Calculated properties

Formula  Space group  Theory  Result
WZ InP  -  PBEsol+D3(BJ)  unit cell volume (4 atoms) 98.49 Å³
tetragonal InGa$_{3}$B$_{2}$P$_{6}$  P$\bar{4}$m2, no. 115  DFT (PBEsol)  unit cell volume 212.3 Å³; number of formula units Z 1
tetragonal ZnAl$_{2}$HfN$_{4}$  I$\bar{4}$2m, no. 121  vdW-DF2  unit cell volume (16 atoms) 204.3 Å³
Zn4TeSSe2  P3m1  r2SCAN meta-GGA  unit cell volume 560.4 Å³; number of formula units Z 3; volume per atom 23.35 Å³